DFT results

- CdLuB (space group No. 164): r²SCAN cell volume (6 atoms) 103.9 Å³
- NiPt2Ta (space group No. 139): EAM (force field) (remark: doubtful: it relaxed to a cell whose proportions differ from the given one's by over 8%) cell volume 115.5 Å³, number of formula units Z 2
- Nb2VSn (space group Ama2): AM05 cell volume 275.5 Å³, number of formula units Z 4, volume per atom 17.22 Å³
- Al3VC2P2 (space group P-3m1): HSE cell volume 188.3 Å³, number of formula units Z 2, volume per atom 11.77 Å³